Simulation summary

Sr₂AcReO₆ in No. 2 | r2SCAN | energy above hull 133 meV/atom | cohesive energy 5.91 eV/atom | density 7.32 g/cm³ | formation energy with spin-orbit coupling -2.738 eV/atom
Y4InSn3 in Pmm2 | r2SCAN | mean Bader basin volume (Y) 18.5 Å³ | mean Bader basin volume (In) 35.4 Å³ | mean Bader basin volume (Sn) 37.5 Å³
HgZnSe2 in Cm | r2SCAN+rVV10 | elastic constant (C46) 6.6 GPa
Rb5Pu2F12 in C2/m | r2SCAN+U | states at the Fermi level per eV per atom of its element (Pu 6d) 0.010 | states at the Fermi level per eV per atom of its element (Pu 5f) 4.48 | states at the Fermi level per eV per atom of its element (F 2p) 0.036
SrPt₂Si₂ in No. 129 | r2SCAN (remark: metallic, and in good metals electrons carry most of the heat) | bulk over shear modulus 2.89 | longitudinal sound speed 4.35 km/s | transverse sound speed 2.12 km/s | mean sound speed 2.38 km/s | Debye temperature 269 K | minimum lattice thermal conductivity 0.69 W/(m K)
CsCl-type TmTl(110) on cubic Rb₂Te(110), lattice match 3 | r2SCAN+rVV10 (remark: this method failed a lab check: work of separation) | work of separation 0.590 J/m²
CaLaGa₃OS₆ in No. 4 | r2SCAN | shear modulus 31.1 GPa | Young's modulus 79.7 GPa | Poisson ratio 0.28 | density 3.76 g/cm³ | hydrostatic bulk modulus 60.8 GPa | universal anisotropy index 0.12
Ba2AuHfSe5 in Cmc21 | r2SCAN+rVV10 | shear modulus 18.5 GPa | Young's modulus 48.6 GPa | Poisson ratio 0.31 | density 6.90 g/cm³ | hydrostatic bulk modulus 40.4 GPa | universal anisotropy index 2.2